{"formula": "Cd4BeTe5", "sg": "I-4", "xc": "AMSET without the carriers' screening of phonons (r2SCAN's bands fitted to HSE06's, with spin-orbit coupling)", "thermoelectric power from AMSET for 10¹⁹ electrons/cm³ at 900 K [μV/K]": -188, "intrinsic electron–polar-phonon scattering rate at 900 K [per ps]": 96.3, "polar optical phonon (POP) fraction of intrinsic electron scattering at 900 K [%]": 94, "electrical conductivity σ calculated with AMSET for 10¹⁹ cm⁻³ electron doping at 900 K [S/cm]": 142}
{"formula": "wurtzite aluminum antimonide", "case": "temperature: 900, carriers: electrons, doping: 19", "xc": "AMSET, without screening, in r2SCAN with spin-orbit coupling", "thermoelectric power from AMSET for 10¹⁹ electrons/cm³ at 900 K [μV/K]": -529}
{"formula": "BiInSnGeTe6", "sg": "P-3", "case": "temperature: 900, bands: hse06, carriers: electrons, doping: 19", "xc": "AMSET without the carriers' screening of phonons (r2SCAN's bands fitted to HSE06's, with spin-orbit coupling)", "thermoelectric power from AMSET for 10¹⁹ electrons/cm³ at 900 K [μV/K]": -368, "peak n-type thermoelectric power factor S²σ at 900 K from AMSET [μW/(cm K²)]": 13.7, "(S²σ)_max along the best-performing axis (n-type, T = 900 K, AMSET) [μW/(cm K²)]": 17.2, "thermoelectric power factor (PF) anisotropy ratio, best/worst axis, with electron doping optimised for the best axis (AMSET, T = 900 K)": 2.6, "peak n-type ZT at 900 K with an assumed lattice thermal conductivity": 0.88}
{"formula": "Zn3Te2Se", "sg": "Cc", "xc": "AMSET without the carriers' screening of phonons (r2SCAN's bands fitted to HSE06's, with spin-orbit coupling)", "thermoelectric power from AMSET for 10¹⁹ electrons/cm³ at 900 K [μV/K]": -189, "intrinsic electron–polar-phonon scattering rate at 900 K [per ps]": 77.1, "polar optical phonon (POP) fraction of intrinsic electron scattering at 900 K [%]": 93}